DFT results

## Sc2SrF8 in C2/m, F monovacancy, most favourable growth environment for this defect, position 4i, (x, y, z) = (0.39, 0, 0.22)
r2SCAN with HSE06 band edges results
formation energy with Fermi level at valence band top (charge +1): -6.53 eV
formation energy with Fermi level at valence band top (charge 0): 0.51 eV

## Cu2AgPSe4 in I-42m, Ag self-interstitial, Δμ at the growth limit of lowest defect ΔH_f
r2SCAN with HSE06 band edges results
remark: further charges may be stable
formation energy with Fermi level at valence band top (charge +1): 0.61 eV
formation energy with Fermi level at valence band top (charge -1): 3.05 eV

## α-Mo3Bi2O12, Pb dopant on a Bi site, Wyckoff position 4e (0.09, 0.13, 0.42), at the chemical potential limit most favorable to the defect
r2SCAN with HSE06 band edges results
remark: further charges may be stable
formation energy with Fermi level at valence band top (charge +1): 0.78 eV
formation energy with Fermi level at valence band top (charge 0): 1.79 eV
formation energy with Fermi level at valence band top (charge -1): 2.65 eV

## As2Se3 in P-1, P on Se's site, site 2i at 0.23 0.38 0.24, in the growth that favours it most
r2SCAN+rVV10 with HSE06 band edges results
formation energy with Fermi level at valence band top (charge +1): 0.74 eV
formation energy with Fermi level at valence band top (charge 0): 1.19 eV
formation energy with Fermi level at valence band top (charge -1): 2.04 eV

## CaP4O11 in Cmce, N dopant on an O site, at (0.1, 0.01, 0.27), Wyckoff 16g, synthesis conditions most conducive to this defect
r2SCAN with HSE06 band edges results
formation energy with Fermi level at valence band top (charge 0): 2.26 eV
formation energy with Fermi level at valence band top (charge -1): 4.82 eV

## SnAlCuSe4 in I-4, Al-on-Sn antisite, Δμ at the growth limit of lowest defect ΔH_f
r2SCAN+rVV10 with HSE06 band edges results
formation energy with Fermi level at valence band top (charge 0): 0.72 eV
formation energy with Fermi level at valence band top (charge -1): 0.79 eV

## Mg2C3 in C2/m, B dopant on a C site, Wyckoff position 2a at (0, 0, 0), chemical potentials most favourable to the defect
r2SCAN with HSE06 band edges results
remark: further charges may be stable
formation energy with Fermi level at valence band top (charge -1): 1.37 eV

## rutile TiO2, Si dopant on a Ti site, Δμ at the growth limit of lowest defect ΔH_f
r2SCAN with HSE06 band edges results
formation energy with Fermi level at valence band top (charge +2): 0.43 eV
formation energy with Fermi level at valence band top (charge +1): 0.68 eV
formation energy with Fermi level at valence band top (charge 0): 0.96 eV

## In2CuPS2 in I-4m2, Ho dopant on an In site, Δμ at the growth limit of lowest defect ΔH_f
r2SCAN with HSE06 band edges results
formation energy with Fermi level at valence band top (charge 0): 1.44 eV

## Bi2Se3O9 in P21/c, Bi self-interstitial, Δμ at the growth limit of lowest defect ΔH_f
r2SCAN with HSE06 band edges results
remark: further charges may be stable
formation energy with Fermi level at valence band top (charge +3): -4.08 eV
formation energy with Fermi level at valence band top (charge +2): -1.21 eV
formation energy with Fermi level at valence band top (charge +1): 1.10 eV
formation energy with Fermi level at valence band top (charge 0): 4.19 eV
formation energy with Fermi level at valence band top (charge -1): 6.55 eV
formation energy with Fermi level at valence band top (charge -2): 10.22 eV

## ZrCa2O4 in Pbam, Al dopant on a Zr site, Δμ at the growth limit of lowest defect ΔH_f
r2SCAN with HSE06 band edges results
formation energy with Fermi level at valence band top (charge +1): 1.59 eV
formation energy with Fermi level at valence band top (charge 0): 2.08 eV
formation energy with Fermi level at valence band top (charge -1): 3.38 eV

## Sn2Al2Ca2O9 in Pbcn, Mg dopant on an Al site, Δμ at the growth limit of lowest defect ΔH_f
r2SCAN with HSE06 band edges results
formation energy with Fermi level at valence band top (charge -1): 3.85 eV